Calculated properties

trigonal ordered SnS0.2Se1.6Te0.2 in No. 156 was studied in rev-vdW-DF2, where its volume equals 26.5 Å³/atom.

Within DFT-r2SCAN, rhombohedral Au8Al3 in No. 167 is found to have a volume of 16.8 Å³/atom.

Within DFT-r2SCAN, rhombohedral HgTlN3O6 in No. 146 is found to have a volume of 14.7 Å³/atom.

Within DFT-r2SCAN, orthorhombic Co2Ni3As2 in No. 72 is found to have a volume of 11.5 Å³/atom.

Within DFT-r2SCAN, orthorhombic WMoFeB2 in No. 44 is found to have a volume of 10.3 Å³/atom.

Within PET-MAD-S 1.6 (machine-learned potential), monoclinic YScTa2Ir4Sb4 in No. 4 (2/2 superlattice) is found to have a volume of 21.0 Å³/atom.

La4Y4SnGe3C2 in Amm2 was studied in MACE-MPA-0 (machine-learned potential), where its volume equals 26.3 Å³/atom.

Within r2SCAN+U, rhombohedral ScPuO4 in No. 166 is found to have a volume of 11.7 Å³/atom.

Within r2SCAN+rVV10, epsilon-Hf3N2 is found to have a volume of 13.8 Å³/atom.

Within DFT-r2SCAN, orthorhombic ordered NiGe0.5Si0.5 in No. 31 is found to have a volume of 12.6 Å³/atom.

Within r2SCAN+rVV10, Fr2LiEuCl6 in Fm-3m is found to have a volume of 29.2 Å³/atom.

monoclinic Sr4Ca5Mg2 in No. 10 was studied in DFT-r2SCAN, where its volume equals 44.5 Å³/atom.